Computed values

compound; symmetry; case; functional; result
SrAgSbTe3; P21/m; -; r2SCAN+rVV10; "elastic constant (C11) 41.2 GPa; elastic constant (C12) 26.1 GPa; elastic constant (C13) 28.8 GPa; elastic constant (C22) 76.5 GPa; elastic constant (C23) 22.9 GPa; elastic constant (C33) 68.5 GPa"
YPt2B; P3212, trigonal; Al_{Pt} defect, 1 in 18; r²SCAN; "lattice constant a 5.330 Å; lattice constant c 7.978 Å; mean distance from the doped site to its 2 nearest neighbours 2.229 Å; change in volume per atom 0.462 %"
K2TlGaF6; R-3, rhombohedral; -; r²SCAN; "electron mass (in the ab plane) 0.97 m_e; electron mass (along c) 2.0 m_e"
YHfZn4; Pmmm; -; r²SCAN; "states at Fermi level with spin-orbit coupling 0.63 per eV per atom; cohesive energy with spin-orbit coupling 2.99 eV/atom"